Within HSE06 + SOC, potassium triselenide (Cmc21) is found to have an intrinsic electrical conductivity divided by the relaxation time at 900 K of 0.0016 ×10¹⁸ per Ω m s.

PtGeSe4 (C2/m) was studied in r2SCAN + SOC (remark: The undoped crystal's own electrons and holes change the coefficient by 10 μV/K or more up to 10¹⁸ per cm³ at 600 K and up to 10¹⁹ at 900 K, and the second set's often at heavier doping and lower temperature too. Those values hang on the gap, and on giving electrons and holes the same relaxation time. r2SCAN usually makes a gap too narrow. HSE06 gives these bands a gap of 0.94 eV), where its intrinsic electrical conductivity divided by the relaxation time at 600 K equals 0.016 ×10¹⁸ per Ω m s and its intrinsic electrical conductivity divided by the relaxation time at 900 K equals 0.26 ×10¹⁸ per Ω m s.

ordered Mg2Sn0.5Ge0.5 (R-3m) was studied in HSE06 + SOC, where its intrinsic electrical conductivity divided by the relaxation time at room temperature equals 0.13 ×10¹⁸ per Ω m s, its intrinsic electrical conductivity divided by the relaxation time at 600 K equals 1.3 ×10¹⁸ per Ω m s and its intrinsic electrical conductivity divided by the relaxation time at 900 K equals 4.1 ×10¹⁸ per Ω m s.

Within r2SCAN + SOC, lanthanum copper oxytelluride (P4/nmm) is found to have an intrinsic electrical conductivity in the a direction divided by the relaxation time at 600 K of 1.5e-05 ×10¹⁸ per Ω m s, an intrinsic electrical conductivity in the a direction divided by the relaxation time at 900 K of 0.0020 ×10¹⁸ per Ω m s, a relaxation-time-normalized electrical conductivity of the undoped crystal parallel to the c axis at 600 K of 2.3e-06 ×10¹⁸ per Ω m s and a relaxation-time-normalized electrical conductivity of the undoped crystal parallel to the c axis at 900 K of 0.00035 ×10¹⁸ per Ω m s.